Computed values

Within r²SCAN, C1 Ir3 U5 (P63/mcm) is found to have a unit cell volume (Z = 2) of 365.8 Å³.

Within r²SCAN, Au2 Cu3 Pd1 (Cmmm) is found to have a unit cell volume of 337.2 Å³, a number of formula units Z of 4 and a volume per atom of 14.05 Å³.

Within PBEsol, Mo3 Ti1 (Immm) is found to have a unit cell volume of 122.1 Å³ and a number of atoms in the cell of 8.

Co6 Ga1 Mn5 (Cmmm) was studied in r²SCAN, where its unit cell volume equals 274.3 Å³, its number of formula units Z equals 2 and its volume per atom equals 11.43 Å³.

Within PBEsol, Cd4 Ge1 O8 Si1 (P3m1) is found to have a unit cell volume of 189.6 Å³ and a number of formula units Z of 1.

Cu2 Ru1 (Immm) was studied in MS1, where its unit cell volume (Z = 2) equals 72.98 Å³ and its volume per atom equals 12.16 Å³.

Au1 Cu2 Se4 Sn1 (I-42m) was studied in r²SCAN, where its unit cell volume (Z = 2) equals 379.2 Å³.

MgNiRhIn (F-43m) was studied in r²SCAN, where its unit cell volume (16 atoms) equals 240.2 Å³ and its volume per atom equals 15.01 Å³.

ordered Ru2Si0.75Ge2.25 (P1) was studied in r²SCAN, where its unit cell volume equals 297.6 Å³ and its number of atoms in the cell equals 20.

AgAuInAlTe4 (C2) was studied in PBEsol, where its unit cell volume equals 499.7 Å³, its number of atoms in the cell equals 16 and its volume per atom equals 31.23 Å³.

Lu3 O1 (P63/mcm) was studied in TM, where its unit cell volume equals 170.5 Å³, its number of formula units Z equals 2 and its volume per atom equals 21.31 Å³.

S1 Se3 Sn1 Ti1 (Pm) was studied in r2SCAN+D3(BJ), where its unit cell volume equals 141.5 Å³ and its number of atoms in the cell equals 6.